Calculated properties

PBEsol run on UPd5Al2 [Fmmm], neutral H interstitial, 32-atom cell, from the pure elements finished: defect formation energy = 0.39 eV
r²SCAN+rVV10 run on In6AlAs6Sb [R3m], neutral interstitial H (H_i), vs. pure elements, 42 atoms/cell (remark: doubtful: it includes the strain energy of another functional's geometry) finished: defect formation energy = 0.95 eV
r²SCAN+SOC run on La6As2SeS3 [C2/m], neutral S-on-As antisite, 36-atom cell, from the pure elements (remark: doubtful: it includes the strain energy of another functional's geometry) finished: defect formation energy = -1.03 eV
r2SCAN run on Ru4Zn2GaGe [P4/mmm], neutral Ga vacancy, 32-atom cell, from the pure elements finished: defect formation energy = 4.01 eV
r2SCAN run on YCo2In [Pmma], neutral vacancy on the Co sublattice (V_Co), 2e site (0.25, 0, 0.92), under Co-rich conditions finished: defect formation energy = 1.05 eV
LDA run on PdAg2 [Pnma], neutral Ag vacancy (site 2 of 2), 36-atom cell, Pd-rich (remark: doubtful: it includes the strain energy of another functional's geometry) finished: defect formation energy = 1.67 eV
r2SCAN run on L21 Rh2MnAl, neutral vacancy on the Al sublattice (V_Al), Al-rich conditions finished: defect formation energy = 4.42 eV
LDA run on Pb7S3Se3Te [Cm], neutral Te on the Pb site (Te_Pb) (site 3 of 7), vs. pure elements, 42 atoms/cell (remark: doubtful: it includes the strain energy of another functional's geometry) finished: defect formation energy = 2.03 eV
r²SCAN+rVV10 run on LiLaBi2 [P4/nmm], neutral vacancy on the La sublattice (V_La), La-rich conditions finished: defect formation energy = 5.24 eV
LDA run on CsNa2SbSe4 [I-42m], neutral vacancy on the Cs sublattice (V_Cs), vs. pure elements, 32 atoms/cell (remark: doubtful: it includes the strain energy of another functional's geometry) finished: defect formation energy = 4.24 eV
r²SCAN+D3(BJ) run on GeO2 [Pna21], neutral interstitial H (H_i), 24-atom host supercell, O-rich regime finished: defect formation energy = 1.90 eV
r2SCAN run on B4C [Cm], neutral vacancy on the B sublattice (V_B), 2a site (0.69, 0, 0.81), B-rich conditions finished: defect formation energy = 1.69 eV
r²SCAN+rVV10 run on ordered In0.5Ga0.5As [P-42c], neutral vacancy on the In sublattice (V_In), In-rich conditions finished: defect formation energy = 3.48 eV
LDA run on Ta3W3C2N4 [P3m1], neutral vacancy on the Ta sublattice (V_Ta) (site 1 of 3), vs. pure elements, 48 atoms/cell (remark: doubtful: it includes the strain energy of another functional's geometry) finished: defect formation energy = 3.85 eV
mBEEF run on CdHg6Te7 [P1], neutral Hg vacancy (site 2 of 6), 28-atom cell, from the pure elements (remark: doubtful: it includes the strain energy of another functional's geometry) finished: defect formation energy = 1.71 eV
r²SCAN+D3(BJ) run on VIr7 [Fm-3m], neutral vacancy on the Ir sublattice (v_Ir) (next to 10 Ir and 2 V), 32-atom host supercell, Ir-rich regime finished: defect formation energy = 2.69 eV
PET-OMAD-S (machine-learned potential) run on Sc6InAl5 [Immm], neutral vacancy on the Sc sublattice (V_Sc) (next to 6 Al, 2 In and 6 Sc), vs. pure elements, 24 atoms/cell finished: defect formation energy = 1.17 eV
HSE06 run on Ti3RuPd4 [P4/mmm], neutral interstitial O (O_i), vs. pure elements, 32 atoms/cell (remark: doubtful: it includes the strain energy of another functional's geometry) finished: defect formation energy = -1.74 eV
r2SCAN run on SrAg5 [P6/mmm], neutral Sr vacancy, Sr-rich finished: defect formation energy = 2.48 eV
HSE06 run on Nb2FeB2 [P4/mbm], neutral vacancy on the B sublattice (V_B), vs. pure elements, 30 atoms/cell (remark: doubtful: it includes the strain energy of another functional's geometry) finished: defect formation energy = 3.17 eV
r²SCAN+D3(BJ) run on In4Sb3Se [I-42m], neutral In-on-Se antisite, 32-atom cell, from the pure elements (remark: doubtful: it includes the strain energy of another functional's geometry) finished: defect formation energy = 0.20 eV
SevenNet-l3i5 (machine-learned potential) run on Cd3ZnTe4 [Pm], neutral Cd vacancy (site 3 of 3), 32-atom cell, from the pure elements finished: defect formation energy = 1.43 eV
HSE06 run on Ti2Mo8Ge3Si3 [P1], neutral vacancy on the Si sublattice (V_Si) (site 2 of 2), vs. pure elements, 32 atoms/cell (remark: doubtful: it includes the strain energy of another functional's geometry) finished: defect formation energy = 3.36 eV
r2SCAN run on K2CuP [Cmcm], neutral P on the Cu site (P_Cu), vs. pure elements, 32 atoms/cell finished: defect formation energy = 0.54 eV
HSE06 run on InAuAs2 [C2/m], neutral Au vacancy, 36-atom cell, from the pure elements (remark: doubtful: it includes the strain energy of another functional's geometry) finished: defect formation energy = 1.19 eV
HSE06 run on In2Al4P5Sb [P3m1], neutral In interstitial, 36-atom cell, from the pure elements (remark: doubtful: it includes the strain energy of another functional's geometry) finished: defect formation energy = 3.90 eV
r²SCAN+SOC run on Y2HfPt3Si4 [P-4m2], neutral vacancy on the Y sublattice (V_Y), vs. pure elements, 30 atoms/cell (remark: doubtful: it includes the strain energy of another functional's geometry) finished: defect formation energy = 4.37 eV
rVV10 run on NbW3S6Se2 [P-6m2], neutral Se on the W site (Se_W) (site 2 of 2), vs. pure elements, 36 atoms/cell finished: defect formation energy = 5.23 eV
LAK run on Nb2Cr3Si [R-3m], neutral Cr on the Nb site (Cr_Nb), vs. pure elements, 24 atoms/cell (remark: doubtful: it includes the strain energy of another functional's geometry) finished: defect formation energy = 1.36 eV
TM run on Rb2PdF5 [P4/mmm], neutral vacancy on the F sublattice (V_F) (6-fold site), vs. pure elements, 32 atoms/cell (remark: doubtful: it includes the strain energy of another functional's geometry) finished: defect formation energy = 2.69 eV
r2SCAN run on Li2Mo3Se4 [P1], neutral vacancy on the Se sublattice (V_Se), Se-rich conditions finished: defect formation energy = 3.53 eV
LDA run on InGa2AlAs4 [C2/m], neutral Al on the Ga site (Al_Ga), vs. pure elements, 32 atoms/cell (remark: doubtful: it includes the strain energy of another functional's geometry) finished: defect formation energy = -0.50 eV